Calculated properties

| Formula | Symmetry | Case | Theory | Sommerfeld coefficient γ [mJ/(mol K²)] | expt. |
|---|---|---|---|---|---|
| YRu$_2$Li$_3$ | P6/mmm, No. 191 | - | PBEsol+DMFT | 20.874 | - |
| ScNiMg | P-62m | - | PBEsol+DMFT | 6.612 | - |
| WRh4 | I4/m | - | PBEsol+DMFT | 16.695 | - |
| Co$_3$Si | Fm$\bar{3}$m, No. 225 | - | PBEsol+DMFT | 92.92 | - |
| MgVN$_2$ | P6$_3$/mmc, No. 194 | - | PBEsol+DMFT | 13.520 | - |
| LaTi$_2$SnC | P4/mmm, No. 123 | - | PBEsol+DMFT | 20.125 | - |
| LaTi$_2$CoIr | Cmcm, No. 63 | - | PBEsol+DMFT | 13.950 | - |
| (100)-oriented NiAlNO surface | P4/nmm, No. 129 | film thickness 7.1 Å | PBEsol+DMFT | 6.688 | - |
| IrRhZnAl | P4$_2$/mmc, No. 131 | - | PBEsol+DMFT | 2.488 | - |
| delta′-NbN | P6$_3$/mmc, No. 194 | - | PBEsol+DMFT | 1.536 | NbN (phase not stated): Sommerfeld coefficient 2.6 mJ/(mol K²) (low-temperature specific heat) |
| ordered Zr$_{0.5}$Ti$_{0.5}$C | P$\bar{3}$m1, No. 164 | fixed ZrTiN$_2$ cell | PBEsol+DMFT | 0.666 | - |
| NbCu3Al2 | P63/mmc | - | PBEsol+DMFT | 5.478 | - |
| TiNbMoAl | P4mm | +5.4% shear strain between [001] and [110] | PBEsol+DMFT | 4.708 | - |
| TaNb$_2$Co$_9$ | - | (0001) thin film, around 12 Å in thickness, indices relative to the ordered structure's axes, outermost Co exchanged for Ir | PBEsol+DMFT | 41.62 | - |
| TaCo4Cu | F-43m | +4.5% biaxial strain in the (001) plane, other dimensions held | PBEsol+DMFT | 47.190 | - |
| Nb4FeIr3 | I4/mmm | - | PBEsol+DMFT | 24.064 | - |
| CoTi | P4/mmm | on the lattice of CoMn | PBEsol+DMFT | 11.338 | - |
| ordered W$_{0.5}$Mo$_{0.5}$ | P4$_2$/mmc, No. 131 | - | PBEsol+DMFT | 0.991 | - |
| Ti2GeN | R-3m | - | PBEsol+DMFT | 6.492 | - |
| ZrTiSi4 | Pmma | (100) surface, 3.6 Å film | PBEsol+DMFT | 8.004 | - |
| tetragonal BaCoS2 | P4/nmm | - | PBEsol+DMFT | 22.748 | - |
| TaNi$_4$Zn | F$\bar{4}$3m, No. 216 | - | PBEsol+DMFT | 15.156 | - |
| KRh$_2$P$_2$ | I4/mmm, No. 139 | - | PBEsol+DMFT | 3.565 | - |
| (100)-oriented Sc$_3$Pd$_2$ surface | P4/mbm, No. 127 | film thickness 10.9 Å | PBEsol+DMFT | 12.535 | - |